DFT results

Q: What does r²SCAN + spin-orbit coupling give for LiSi₂B (P4₂/nmc)?
A: The undoped electrical conductivity over relaxation time along the a axis at 900 K is 0.0034 ×10¹⁸ per Ω m s and the intrinsic electrical conductivity in the c direction divided by the relaxation time at 900 K is 0.0033 ×10¹⁸ per Ω m s.

Task: estimate the r²SCAN + spin-orbit coupling result for NiTaP (Pnma) (remark: The undoped crystal's own electrons and holes change the coefficient by 10 μV/K or more up to 10²¹ per cm³ at 300 K, up to 10²¹ at 600 K and up to 10²¹ at 900 K, and the second set's often at heavier doping and lower temperature too. Those values hang on the overlap, and on giving electrons and holes the same relaxation time. r2SCAN can close a real gap. HSE06 gives these bands no gap).
Answer: undoped conductivity σ divided by scattering time τ at 300 K 59 ×10¹⁸ per Ω m s, undoped conductivity σ divided by scattering time τ at 600 K 75 ×10¹⁸ per Ω m s and undoped conductivity σ divided by scattering time τ at 900 K 94 ×10¹⁸ per Ω m s

Task: estimate the r²SCAN + spin-orbit coupling result for cuprous oxide (Imma) (remark: The undoped crystal's own electrons and holes change the coefficient by 10 μV/K or more up to 10²⁰ per cm³ at 300 K, up to 10²¹ at 600 K and up to 10²¹ at 900 K, and the second set's often at heavier doping and lower temperature too. Those values, of which some even have their sign reversed, hang on the overlap, and on giving electrons and holes the same relaxation time. r2SCAN can close a real gap. HSE06 gives these bands a gap of 0.80 eV).
Answer: undoped conductivity σ divided by scattering time τ at 300 K 2.1 ×10¹⁸ per Ω m s, undoped conductivity σ divided by scattering time τ at 600 K 5.0 ×10¹⁸ per Ω m s and undoped conductivity σ divided by scattering time τ at 900 K 8.6 ×10¹⁸ per Ω m s

Task: estimate the HSE06 + spin-orbit coupling result for In₄CdP₄Se (R3m).
Answer: undoped electrical conductivity over relaxation time along the a axis at 900 K 0.0022 ×10¹⁸ per Ω m s and intrinsic electrical conductivity in the c direction divided by the relaxation time at 900 K 0.0019 ×10¹⁸ per Ω m s

Task: estimate the HSE06 + spin-orbit coupling result for Sn₄GeTe₄Se (R3m).
Answer: undoped electrical conductivity over relaxation time along the a axis at 300 K 0.078 ×10¹⁸ per Ω m s, undoped electrical conductivity over relaxation time along the a axis at 600 K 0.94 ×10¹⁸ per Ω m s and undoped electrical conductivity over relaxation time along the a axis at 900 K 3.0 ×10¹⁸ per Ω m s

Task: estimate the HSE06 + spin-orbit coupling result for CdCu₂SiTe₂S₂ (C2).
Answer: undoped conductivity σ divided by scattering time τ at 900 K 0.00026 ×10¹⁸ per Ω m s

Task: estimate the HSE result for BiNiDy (F4̄3m).
Answer: undoped conductivity σ divided by scattering time τ at 300 K 0.013 ×10¹⁸ per Ω m s, undoped conductivity σ divided by scattering time τ at 600 K 0.68 ×10¹⁸ per Ω m s and undoped conductivity σ divided by scattering time τ at 900 K 3.1 ×10¹⁸ per Ω m s

Task: estimate the r²SCAN + spin-orbit coupling result for CuPt-ordered Ga₂AsP (R3m).
Answer: undoped conductivity σ divided by scattering time τ at 900 K 0.0014 ×10¹⁸ per Ω m s

Task: estimate the r²SCAN + spin-orbit coupling result for TiCu₂Ag₂S₄ (I4̄2m).
Answer: undoped electrical conductivity over relaxation time along the a axis at 900 K 0.00030 ×10¹⁸ per Ω m s and intrinsic electrical conductivity in the c direction divided by the relaxation time at 900 K 0.00032 ×10¹⁸ per Ω m s

Q: What does HSE06 + spin-orbit coupling give for Ag₃SiP₇ (P2₁/m)?
A: The undoped electrical conductivity over relaxation time along the best-conducting direction at 600 K is 0.00075 ×10¹⁸ per Ω m s, the undoped electrical conductivity over relaxation time along the best-conducting direction at 900 K is 0.031 ×10¹⁸ per Ω m s, the second-largest principal value of intrinsic σ/τ at 600 K is 0.00064 ×10¹⁸ per Ω m s, the second-largest principal value of intrinsic σ/τ at 900 K is 0.025 ×10¹⁸ per Ω m s, the undoped σ/τ along the least conducting axis at 600 K is 0.00038 ×10¹⁸ per Ω m s and the undoped σ/τ along the least conducting axis at 900 K is 0.017 ×10¹⁸ per Ω m s.

Task: estimate the r²SCAN + spin-orbit coupling result for Li2PtH2 (Immm) (remark: The undoped crystal's own electrons and holes change the coefficient by 10 μV/K or more up to 10²¹ per cm³ at 300 K, up to 10²¹ at 600 K and up to 10²¹ at 900 K, and the second set's often at heavier doping and lower temperature too. Those values hang on the overlap, and on giving electrons and holes the same relaxation time. r2SCAN can close a real gap. HSE06 gives these bands no gap).
Answer: intrinsic electrical conductivity in the c direction divided by the relaxation time at 300 K 21 ×10¹⁸ per Ω m s, intrinsic electrical conductivity in the c direction divided by the relaxation time at 600 K 20 ×10¹⁸ per Ω m s and intrinsic electrical conductivity in the c direction divided by the relaxation time at 900 K 20 ×10¹⁸ per Ω m s

Task: estimate the r²SCAN + spin-orbit coupling result for TiKPSe₅ (C2/m) (remark: The undoped crystal's own electrons and holes change the coefficient by 10 μV/K or more up to 10¹⁹ per cm³ at 900 K, and the second set's often at heavier doping and lower temperature too. Those values hang on the gap, and on giving electrons and holes the same relaxation time. r2SCAN usually makes a gap too narrow. HSE06 gives these bands a gap of 1.63 eV).
Answer: undoped electrical conductivity over relaxation time along the best-conducting direction at 600 K 0.00075 ×10¹⁸ per Ω m s, undoped electrical conductivity over relaxation time along the best-conducting direction at 900 K 0.032 ×10¹⁸ per Ω m s, second-largest principal value of intrinsic σ/τ at 600 K 0.00038 ×10¹⁸ per Ω m s, second-largest principal value of intrinsic σ/τ at 900 K 0.014 ×10¹⁸ per Ω m s, undoped σ/τ along the least conducting axis at 600 K 0.00011 ×10¹⁸ per Ω m s and undoped σ/τ along the least conducting axis at 900 K 0.0046 ×10¹⁸ per Ω m s

Task: estimate the HSE06 + spin-orbit coupling result for hexagonal Ge2Sb2Te5 (P-3m1).
Answer: undoped conductivity σ divided by scattering time τ at 300 K 0.0054 ×10¹⁸ per Ω m s, undoped conductivity σ divided by scattering time τ at 600 K 0.22 ×10¹⁸ per Ω m s and undoped conductivity σ divided by scattering time τ at 900 K 1.2 ×10¹⁸ per Ω m s

Q: What does HSE06 + spin-orbit coupling give for Cs2Te2 (Pbam)?
A: The undoped conductivity σ divided by scattering time τ at 900 K is 0.00016 ×10¹⁸ per Ω m s.

Task: estimate the r²SCAN + spin-orbit coupling result for Ga₄Sb₃As (I4̄2m) (remark: The undoped crystal's own electrons and holes change the coefficient by 10 μV/K or more up to 10¹⁸ per cm³ at 600 K and up to 10¹⁹ at 900 K, and the second set's often at heavier doping and lower temperature too. Those values, of which some even have their sign reversed, hang on the gap, and on giving electrons and holes the same relaxation time. r2SCAN usually makes a gap too narrow. HSE06 gives these bands a gap of 0.73 eV).
Answer: undoped conductivity σ divided by scattering time τ at 300 K 0.0013 ×10¹⁸ per Ω m s, undoped conductivity σ divided by scattering time τ at 600 K 0.10 ×10¹⁸ per Ω m s and undoped conductivity σ divided by scattering time τ at 900 K 0.64 ×10¹⁸ per Ω m s

Task: estimate the HSE06 + spin-orbit coupling result for ScAuSrTe₃ (P2₁/m).
Answer: undoped electrical conductivity over relaxation time along the best-conducting direction at 300 K 3e-05 ×10¹⁸ per Ω m s, undoped electrical conductivity over relaxation time along the best-conducting direction at 600 K 0.021 ×10¹⁸ per Ω m s, undoped electrical conductivity over relaxation time along the best-conducting direction at 900 K 0.23 ×10¹⁸ per Ω m s, second-largest principal value of intrinsic σ/τ at 300 K 1.7e-05 ×10¹⁸ per Ω m s, second-largest principal value of intrinsic σ/τ at 600 K 0.012 ×10¹⁸ per Ω m s and second-largest principal value of intrinsic σ/τ at 900 K 0.15 ×10¹⁸ per Ω m s

Q: What does r²SCAN + spin-orbit coupling give for GaHg₂AgS₄ (I4̄2m) (remark: The undoped crystal's own electrons and holes change the coefficient by 10 μV/K or more up to 10¹⁸ per cm³ at 600 K and up to 10¹⁹ at 900 K, and the second set's often at heavier doping and lower temperature too. Those values, of which some even have their sign reversed, hang on the gap, and on giving electrons and holes the same relaxation time. r2SCAN usually makes a gap too narrow. HSE06 gives these bands a gap of 1.20 eV)?
A: The undoped electrical conductivity over relaxation time along the a axis at 300 K is 0.00010 ×10¹⁸ per Ω m s, the undoped electrical conductivity over relaxation time along the a axis at 600 K is 0.045 ×10¹⁸ per Ω m s, the undoped electrical conductivity over relaxation time along the a axis at 900 K is 0.41 ×10¹⁸ per Ω m s, the intrinsic electrical conductivity in the c direction divided by the relaxation time at 300 K is 0.00011 ×10¹⁸ per Ω m s, the intrinsic electrical conductivity in the c direction divided by the relaxation time at 600 K is 0.047 ×10¹⁸ per Ω m s and the intrinsic electrical conductivity in the c direction divided by the relaxation time at 900 K is 0.43 ×10¹⁸ per Ω m s.

Task: estimate the HSE06 + spin-orbit coupling result for Ga₂Ca₅As₆ (Pbam).
Answer: undoped conductivity σ divided by scattering time τ at 600 K 0.012 ×10¹⁸ per Ω m s and undoped conductivity σ divided by scattering time τ at 900 K 0.19 ×10¹⁸ per Ω m s

Q: What does HSE06 + spin-orbit coupling give for Ga2SiSe (I-42d)?
A: The undoped conductivity σ divided by scattering time τ at 900 K is 0.00035 ×10¹⁸ per Ω m s.

Task: estimate the r²SCAN + spin-orbit coupling result for copper gallium sulfide (Pmn2₁) (remark: The undoped crystal's own electrons and holes change the coefficient by 10 μV/K or more up to 10¹⁹ per cm³ at 300 K, up to 10²⁰ at 600 K and up to 10²⁰ at 900 K, and the second set's often at heavier doping and lower temperature too. Those values, of which some even have their sign reversed, hang on the gap, and on giving electrons and holes the same relaxation time. r2SCAN can close a real gap. HSE06 gives these bands a gap of 0.73 eV).
Answer: intrinsic electrical conductivity in the c direction divided by the relaxation time at 300 K 0.64 ×10¹⁸ per Ω m s, intrinsic electrical conductivity in the c direction divided by the relaxation time at 600 K 1.9 ×10¹⁸ per Ω m s and intrinsic electrical conductivity in the c direction divided by the relaxation time at 900 K 3.3 ×10¹⁸ per Ω m s

Q: What does HSE06 + spin-orbit coupling give for molybdenum sulfide selenide (P3̄m1)?
A: The undoped electrical conductivity over relaxation time along the a axis at 600 K is 5.5e-05 ×10¹⁸ per Ω m s, the undoped electrical conductivity over relaxation time along the a axis at 900 K is 0.0060 ×10¹⁸ per Ω m s, the intrinsic electrical conductivity in the c direction divided by the relaxation time at 600 K is 2.8e-05 ×10¹⁸ per Ω m s and the intrinsic electrical conductivity in the c direction divided by the relaxation time at 900 K is 0.0023 ×10¹⁸ per Ω m s.

Task: estimate the HSE06 + spin-orbit coupling result for SrTeS₂ (C2/c).
Answer: undoped electrical conductivity over relaxation time along the best-conducting direction at 900 K 0.0037 ×10¹⁸ per Ω m s, second-largest principal value of intrinsic σ/τ at 900 K 0.0036 ×10¹⁸ per Ω m s and undoped σ/τ along the least conducting axis at 900 K 0.00044 ×10¹⁸ per Ω m s

Task: estimate the HSE06 + spin-orbit coupling result for copper selenophosphate (I4̄2m).
Answer: undoped electrical conductivity over relaxation time along the a axis at 600 K 0.0012 ×10¹⁸ per Ω m s, undoped electrical conductivity over relaxation time along the a axis at 900 K 0.042 ×10¹⁸ per Ω m s, intrinsic electrical conductivity in the c direction divided by the relaxation time at 600 K 0.00095 ×10¹⁸ per Ω m s and intrinsic electrical conductivity in the c direction divided by the relaxation time at 900 K 0.032 ×10¹⁸ per Ω m s

Q: What does r²SCAN+U + spin-orbit coupling give for NiO2 (R-3m) (remark: The undoped crystal's own electrons and holes change the coefficient by 10 μV/K or more up to 10¹⁸ per cm³ at 900 K, and the second set's often at heavier doping and lower temperature too. Those values hang on the gap, and on giving electrons and holes the same relaxation time. HSE06 gives these bands a gap of 2.56 eV)?
A: The undoped electrical conductivity over relaxation time along the a axis at 900 K is 0.0026 ×10¹⁸ per Ω m s and the intrinsic electrical conductivity in the c direction divided by the relaxation time at 900 K is 0.0015 ×10¹⁸ per Ω m s.

Q: What does r²SCAN + spin-orbit coupling give for chalcostibite-type copper antimony diselenide (remark: The undoped crystal's own electrons and holes change the coefficient by 10 μV/K or more up to 10¹⁸ per cm³ at 600 K and up to 10²⁰ at 900 K, and the second set's often at heavier doping and lower temperature too. Those values, of which some even have their sign reversed, hang on the gap, and on giving electrons and holes the same relaxation time. r2SCAN usually makes a gap too narrow)?
A: The undoped electrical conductivity over relaxation time along the a axis at 600 K is 0.024 ×10¹⁸ per Ω m s, the undoped electrical conductivity over relaxation time along the a axis at 900 K is 0.40 ×10¹⁸ per Ω m s, the intrinsic b-axis conductivity normalised by the relaxation time τ at 600 K is 0.030 ×10¹⁸ per Ω m s, the intrinsic b-axis conductivity normalised by the relaxation time τ at 900 K is 0.54 ×10¹⁸ per Ω m s, the intrinsic electrical conductivity in the c direction divided by the relaxation time at 600 K is 0.0091 ×10¹⁸ per Ω m s and the intrinsic electrical conductivity in the c direction divided by the relaxation time at 900 K is 0.13 ×10¹⁸ per Ω m s.

Q: What does r²SCAN + spin-orbit coupling give for AlBaSiH (P3m1) (remark: The undoped crystal's own electrons and holes change the coefficient by 10 μV/K or more up to 10¹⁹ per cm³ at 900 K, and the second set's often at heavier doping and lower temperature too. Those values hang on the gap, and on giving electrons and holes the same relaxation time. r2SCAN usually makes a gap too narrow. HSE06 gives these bands a gap of 1.18 eV)?
A: The undoped conductivity σ divided by scattering time τ at 600 K is 0.0013 ×10¹⁸ per Ω m s and the undoped conductivity σ divided by scattering time τ at 900 K is 0.051 ×10¹⁸ per Ω m s.

Q: What does r²SCAN + spin-orbit coupling give for CuAuSe4 (P21/m) (remark: The undoped crystal's own electrons and holes change the coefficient by 10 μV/K or more up to 10¹⁹ per cm³ at 300 K, up to 10²⁰ at 600 K and up to 10²⁰ at 900 K, and the second set's often at heavier doping and lower temperature too. Those values, of which some even have their sign reversed, hang on the gap, and on giving electrons and holes the same relaxation time. r2SCAN usually makes a gap too narrow. HSE06 gives these bands a gap of 0.52 eV)?
A: The undoped electrical conductivity over relaxation time along the best-conducting direction at 600 K is 2.2 ×10¹⁸ per Ω m s, the undoped electrical conductivity over relaxation time along the best-conducting direction at 900 K is 5.6 ×10¹⁸ per Ω m s, the second-largest principal value of intrinsic σ/τ at 300 K is 0.13 ×10¹⁸ per Ω m s, the second-largest principal value of intrinsic σ/τ at 600 K is 1.0 ×10¹⁸ per Ω m s and the second-largest principal value of intrinsic σ/τ at 900 K is 2.5 ×10¹⁸ per Ω m s.

Task: estimate the r²SCAN + spin-orbit coupling result for AlGeSe (R3̄m) (remark: The undoped crystal's own electrons and holes change the coefficient by 10 μV/K or more up to 10¹⁸ per cm³ at 900 K, and the second set's often at heavier doping and lower temperature too. Those values hang on the gap, and on giving electrons and holes the same relaxation time. r2SCAN usually makes a gap too narrow. HSE06 gives these bands a gap of 1.27 eV).
Answer: undoped conductivity σ divided by scattering time τ at 600 K 0.00047 ×10¹⁸ per Ω m s and undoped conductivity σ divided by scattering time τ at 900 K 0.021 ×10¹⁸ per Ω m s

Task: estimate the HSE06 + spin-orbit coupling result for InAuS (P2₁/c).
Answer: undoped conductivity σ divided by scattering time τ at 900 K 0.0034 ×10¹⁸ per Ω m s

Task: estimate the r²SCAN + spin-orbit coupling result for VCu₂RbS₄ (Ama2) (remark: The undoped crystal's own electrons and holes change the coefficient by 10 μV/K or more up to 10¹⁸ per cm³ at 900 K, and the second set's often at heavier doping and lower temperature too. Those values hang on the gap, and on giving electrons and holes the same relaxation time. r2SCAN usually makes a gap too narrow).
Answer: undoped conductivity σ divided by scattering time τ at 600 K 5.9e-05 ×10¹⁸ per Ω m s and undoped conductivity σ divided by scattering time τ at 900 K 0.0061 ×10¹⁸ per Ω m s

Task: estimate the r²SCAN + spin-orbit coupling result for Ga₂Cu₂Te₃Se (C2) (remark: The undoped crystal's own electrons and holes change the coefficient by 10 μV/K or more up to 10¹⁹ per cm³ at 900 K, and the second set's often at heavier doping and lower temperature too. Those values hang on the gap, and on giving electrons and holes the same relaxation time. r2SCAN usually makes a gap too narrow. HSE06 gives these bands a gap of 1.19 eV).
Answer: undoped electrical conductivity over relaxation time along the best-conducting direction at 300 K 1.2e-05 ×10¹⁸ per Ω m s, undoped electrical conductivity over relaxation time along the best-conducting direction at 600 K 0.010 ×10¹⁸ per Ω m s, undoped electrical conductivity over relaxation time along the best-conducting direction at 900 K 0.14 ×10¹⁸ per Ω m s, second-largest principal value of intrinsic σ/τ at 300 K 1.1e-05 ×10¹⁸ per Ω m s, second-largest principal value of intrinsic σ/τ at 600 K 0.0094 ×10¹⁸ per Ω m s and second-largest principal value of intrinsic σ/τ at 900 K 0.13 ×10¹⁸ per Ω m s

Task: estimate the HSE06 + spin-orbit coupling result for InTe (R3m).
Answer: undoped electrical conductivity over relaxation time along the a axis at 600 K 0.00047 ×10¹⁸ per Ω m s, undoped electrical conductivity over relaxation time along the a axis at 900 K 0.017 ×10¹⁸ per Ω m s, intrinsic electrical conductivity in the c direction divided by the relaxation time at 600 K 0.0012 ×10¹⁸ per Ω m s and intrinsic electrical conductivity in the c direction divided by the relaxation time at 900 K 0.039 ×10¹⁸ per Ω m s